compound & symmetry & functional & conventional cell volume (Z = 1) [Å³] & volume per atom [Å³] \\
\hline
Ti5Ru3 & P4/mmm & r2SCAN-L & 120.7 & 15.09 \\